At the DFT (r2SCAN) level, a (112)-oriented D022 Al$_{3}$Ta surface [I4/mmm, No. 139] shows a surface energy of 1.80 J m-2.

At the DFT (r2SCAN) level, a (110)-oriented Al$_{2}$MnNi surface [P4/mmm, No. 123] shows a surface energy of 1.76 J m-2.

According to r2SCAN+U+rVV10, a (10$\bar{1}$2)-oriented F$_{6}$TiTl$_{2}$ surface [P$\bar{3}$m1, No. 164] has a surface energy of 0.29 J m-2.

At the r2SCAN+U level, a (10$\bar{1}$1)-oriented Cr$_{2}$MoO$_{9}$Sr$_{3}$ surface [P$\bar{3}$m1, No. 164] (half a layer of SrO termination above CrO$_{2}$, SrO and MoO$_{2}$) shows a surface energy of 1.46 J m-2.

At the hybrid DFT (HSE06) level, a (11$\bar{2}$0)-oriented Al$_{2}$C$_{2}$CrNb$_{3}$ surface [P3m1, No. 156] (6.1 Å thick) (remark: doubtful: it includes the strain energy of another functional's geometry) shows a surface energy of 2.41 J m-2.

According to DFT (PBEsol), the (101) surface of Y4Sc3 [I4/mmm] (10.2 Å film) has a surface energy of 1.20 J m-2.

According to DFT (r2SCAN), a (10$\bar{1}$0)-oriented ordered Sn$_{0.5}$Ge$_{0.5}$ surface [P6$_{3}$mc, No. 186] has a surface energy of 0.70 J m-2.

At the DFT (r2SCAN) level, the (100) surface of Ca3AsN [Pnma] shows a surface energy of 0.88 J m-2.

According to DFT (r2SCAN), a (110)-oriented Ba$_{3}$In$_{2}$O$_{11}$Zn$_{5}$ surface [F$\bar{4}$3m, No. 216] (ZnO$_{2}$ (out of Zn$_{3}$InO$_{6}$) termination above 2 Ba, O, Zn$_{2}$InO$_{4}$ (out of Zn$_{3}$InO$_{6}$) and Ba$_{2}$Zn$_{4}$In$_{2}$O$_{8}$) has a surface energy of 1.36 J m-2.

According to hybrid DFT (HSE06), a (10$\bar{1}$1)-oriented O$_{3}$PtSr surface [R$\bar{3}$, No. 148] (9.2 Å thick) has a surface energy of 1.28 J m-2.

At the BLYP level, a (10$\bar{1}$1)-oriented In$_{2}$Te$_{3}$ surface [R$\bar{3}$c, No. 167] (9.2 Å thick) (remark: doubtful: it includes the strain energy of another functional's geometry) shows a surface energy of -0.24 J m-2.

According to r2SCAN+U, the (110) surface of RbFeP2O7 [P21/c] (ending in O over half a plane of Rb2O2 and Rb) has a surface energy of 0.46 J m-2.

According to DFT (r2SCAN), a (110)-oriented Ga$_{2}$IrO$_{6}$ surface [P2$_{1}$2$_{1}$2, No. 18] (remark: may be polar) has a surface energy of 1.11 J m-2.

At the DFT (r2SCAN) level, a (110)-oriented GaIr$_{5}$Sc$_{4}$ surface [P4/mmm, No. 123] shows a surface energy of 1.83 J m-2.

According to optB86b-vdW+U, the (001) surface of Cs2MoO2S2 [C2/c] (13.1 Å film) (remark: doubtful: it includes the strain energy of another functional's geometry) has a surface energy of 0.24 J m-2.

According to DFT (r2SCAN), a (221)-oriented Co$_{5}$Ni$_{3}$ surface [Cmmm, No. 65] has a surface energy of 2.27 J m-2.

According to r2SCAN+rVV10, a (001)-oriented La$_{2}$Th$_{3}$ surface [I4/mmm, No. 139] has a surface energy of 1.02 J m-2.

At the DFT (r2SCAN) level, the (001) surface of Ca2RuO4 [Pbca] (ending in O over Ca) shows a surface energy of 0.83 J m-2.

According to DFT (r2SCAN), a (110)-oriented ε-O$_{5}$PV surface [Cc, No. 9] (remark: may be polar) has a surface energy of 1.20 J m-2.

According to DFT (r2SCAN), the (131) surface of BaTh2S4 [Cmcm] has a surface energy of 0.73 J m-2.

According to DFT (r2SCAN), a (0001)-oriented HgO$_{3}$Ti surface [R$\bar{3}$, No. 148] has a surface energy of 0.52 J m-2.

According to DFT (r2SCAN), the (103) surface of Mg3ZnIn2 [P4/mmm] (ending in Mg over In) has a surface energy of 0.57 J m-2.

According to DFT (r2SCAN), a (105)-oriented AsSc$_{5}$Se$_{4}$ surface [Immm, No. 71] (AsSc5Se4 termination above AsSc5Se4) has a surface energy of 0.53 J m-2.

According to DFT (r2SCAN), a (121)-oriented CaFeO$_{3}$ surface [Pnma, No. 62] has a surface energy of 0.98 J m-2.